Computed values

[r2SCAN+DMFT at 600 K with a fixed double counting] Fe4AlGe (P3m1), double counting: fixed, bands: r2scan, kelvin: 600: proportion of states on the magnetic ions at the poorer edge of the DMFT band gap, defined as 0 if the gap is absent or set by a broad band = 0.00 %